orthorhombic lead zirconate [Amm2, no. 38] was studied in PET-MAD-S 1.6 (machine-learned potential), where its unit-cell volume (Z = 2) equals 146.4 Å³ and its volume per atom equals 14.64 Å³.

Within r2SCAN+rVV10, trigonal AgV2Se4 [P3m1, no. 156] is found to have a unit-cell volume (Z = 1) of 139.4 Å³ and a volume per atom of 19.91 Å³.

Within r2SCAN+rVV10, YNi2Ge2 [I4/mmm] is found to have a conventional cell volume (10 atoms) of 157.4 Å³.

Within DFT-r2SCAN, tetragonal CsAgCl2 is found to have a conventional cell volume of 252.8 Å³ and a number of atoms in the cell of 8.

orthorhombic Sn2SSe3 [Pmn21, no. 31] was studied in rVV10, where its volume of the conventional unit cell (12 atoms) equals 315.3 Å³ and its volume per atom equals 26.27 Å³.

cubic ScZrSi4 [F-43m, no. 216] was studied in r2SCAN-L, where its unit cell volume (Z = 4) equals 366.0 Å³.

Within DFT-r2SCAN, monoclinic SnSi3Ge3C [Cm, no. 8] is found to have a unit-cell volume (16 atoms) of 313.3 Å³.

Within DFT-r2SCAN, trigonal Cd2HgSeTe2 [P3m1, no. 156] is found to have a cell volume V (6 atoms) of 200.0 Å³.

monoclinic Pt3Cu5 [P2/m, no. 10] was studied in DFT-PBE, where its unit cell volume equals 107.3 Å³, its number of atoms in the cell equals 8 and its volume per atom equals 13.41 Å³.

tetragonal platinum silicide [P4/nmm, no. 129] was studied in MS2, where its cell volume V equals 56.98 Å³ and its number of atoms in the cell equals 4.

hexagonal NaSrSb [P-62m, no. 189] was studied in r2SCAN+rVV10, where its volume of the conventional unit cell (Z = 3) equals 283.1 Å³ and its volume per atom equals 31.46 Å³.

tetragonal Ba2ZrTe4 [I4/mmm, no. 139] was studied in PET-OMat-S (machine-learned potential), where its volume of the conventional unit cell (Z = 2) equals 553.0 Å³.